Computed values

compound & symmetry & functional & remark & result \\
\hline
RhSbSe$_4$ & C2/m & r2SCAN+rVV10 & - & C44 54.3 GPa; C55 17.6 GPa; C66 11.2 GPa; C15 -2.2 GPa; C25 -2.5 GPa; C35 -19.5 GPa \\
IrRuCr$_4$ & F$\bar{4}$3m & DFT (r2SCAN) & - & L* 86; CIE 1976 a* coordinate -1; CIELAB b* 0.00; metric chroma C*$_{ab}$ 1 \\
In2Al2AsSb3 & P3m1 & DFT-PBEsol & without LO-TO splitting & ω$_{max}$(Γ) 341 cm-1 \\
PdAg$_3$F$_6$ & Fmmm & DFT (r2SCAN) & has imaginary modes; without LO-TO splitting & ω$_{max}$(Γ) 607 cm-1 \\
hexagonal MoTe$_2$(0001)/trigonal Ge$_2$As$_2$Te$_5$(0001) stack & - & r2SCAN+rVV10 with HSE06 band edges & - & valence-band offset (MoTe$_2$ minus Ge$_2$As$_2$Te$_5$) -0.436 eV; conduction-band offset (MoTe$_2$ minus Ge$_2$As$_2$Te$_5$) 0.321 eV \\
SrIrZn3 & C2/m & DFT (r2SCAN) & - & average Bader volume per Sr atom 19.8 Å^3; average Bader volume per Ir atom 27.8 Å^3; average Bader volume per Zn atom 16.9 Å^3 \\
Cd$_2$SrRb$_2$S$_4$ & C2/m & hybrid DFT (HSE06) & - & calculated band gap E$_g$ 2.74 eV \\
barium magnesium tin antimonide (BaMgSnSb2) & Cmc2_1 & HSE06 with spin–orbit coupling & - & 300 K conductivity-to-relaxation-time ratio (undoped) 41 ×10¹⁸ per Ω m s; 600 K conductivity-to-relaxation-time ratio (undoped) 42 ×10¹⁸ per Ω m s; 900 K conductivity-to-relaxation-time ratio (undoped) 44 ×10¹⁸ per Ω m s \\
C$_4$H$_8$CrO$_5$ & C2/c & r2SCAN+U+rVV10 & - & n(O 2p) per atom summed over filled states 4.8; oxygen 2p band centre (filled states only, valence band top at zero) -5.27 eV \\
BF2 & P42/mnm & TM & - & average DOS within approximately ±0.2 eV of the Fermi level 0.575 states/eV per atom \\
MgHfPt & P4/nmm & DFT (r2SCAN) & - & wavelength of the dip in reflectivity 690 nm; R$_{min}$ at the reflectivity dip 60 % \\
BeP$_2$ & P4$_1$2$_1$2 & hybrid DFT (HSE06) & - & calculated direct gap E$_g$^dir 2.18 eV; calculated SOC-corrected band gap 2.10 eV \\